[DFT-PBEsol] Pb3Ge2Sn (Imm2): minimum optical phonon frequency ω_min at the Γ point (imaginary modes negative) = 11.49 cm^-1
[DFT-r2SCAN] ScZr2Rh (P4mm): average volume of scandium atoms by Bader partitioning = 12.6 Å3, average volume of zirconium atoms by Bader partitioning = 21.8 Å3, average volume of rhodium atoms by Bader partitioning = 25.4 Å3
[DFT-r2SCAN] CaTiTeO6 (P312), (0001) surface: surface energy per unit area = 0.90 J/m^2
[DFT-r2SCAN] InHfSbO6 (P-31c), at 300 K: phonon frequency below which 50% of the heat is carried for a grain size of 100 nm = 84 cm^-1, phonon frequency below which 90% of the heat is carried for a grain size of 100 nm = 282 cm^-1
[r2SCAN+D3(BJ)] C2H14F4O5TeZr (P-1) (remark: doubtful): m_h* (harmonic average over directions) = 7.415 m₀
[PET-OMat-S (machine-learned potential)] Li2NaInCl6 (R3): minimum optical phonon frequency ω_min at the Γ point (imaginary modes negative) = 76.46 cm^-1
[PET-OMat-S (machine-learned potential)] NbW2Mo9 (Immm), -0.75% biaxial strain in the (010) plane: minimum optical phonon frequency ω_min at the Γ point (imaginary modes negative) = 130.5 cm^-1
[DFT-r2SCAN] Y3Sc2Cu3 (Immm): C11 = 117 GPa, C12 = 43.8 GPa, C13 = 49.3 GPa, C22 = 114 GPa, C23 = 36.1 GPa, C33 = 119 GPa
[DFT-PBEsol] Gd3YIr6Ga2 (R3m): density = 14.58 g/cm³, mean nearest-neighbor separation = 2.691 angstrom, a = 5.512 angstrom, c = 24.06 angstrom, average distance from Y to its 16 nearest neighbors = 3.151 angstrom, average distance from Gd to its 16 nearest neighbors = 3.152 angstrom
[DFT-r2SCAN] MnCoAs (P-62m): plasma frequency = 3.36 eV, rms band velocity at the Fermi level = 3.55 ×10⁵ m/s, resistivity–mean free path product (ρλ) = 16.9 ×10⁻¹⁶ Ω m², smallest intraband plasma frequency = 2.87 eV, ω_p,max = 4.18 eV, figure of merit ρλ along the optimal transport axis = 10.2 ×10⁻¹⁶ Ω m²
[HSE06 + spin-orbit coupling] Hg4Te2SeS (I-42m), electron carriers: Seebeck coefficient S at T = 600 K and doping concentration 1e+18 cm⁻³ = -64 uV/K, Seebeck coefficient S at T = 600 K and doping concentration 1e+19 cm⁻³ = -91 uV/K
[r2SCAN+rVV10] P6/mmm LaGa2 (0001)/R-3m Bi2Te3 (0001) (remark: this method failed a lab check: work of separation): separation work = 1.81 J/m^2
[DFT-PBEsol] LiAg2Al3O6 (C2/m) (remark: without LO-TO splitting): highest-frequency Γ mode without LO–TO splitting = 715 cm^-1
[DFT-HSE06] C18H10FeN4 (P-1): calculated band gap E_g = 2.01 eV
[PBEsol+SOC] Mn3Ni (I4/mmm): N(E) within ~0.2 eV of E_F = 0.888 states/eV per atom, maximum local spin moment = 1.746 μB, largest magnitude of the atomic orbital moment μ_L = 0.013 μB
[DFT-HSE06] ordered W0.5Mo0.5O3 (R3m), +2% uniaxial strain along [0001]: a = 5.356 angstrom, c = 13.62 angstrom, density = 5.534 g/cm³, mean nearest-neighbor separation = 1.755 angstrom, minimum distance from Mo to its nearest neighbors = 1.747 angstrom, maximum distance from Mo to its first-shell neighbors = 1.747 angstrom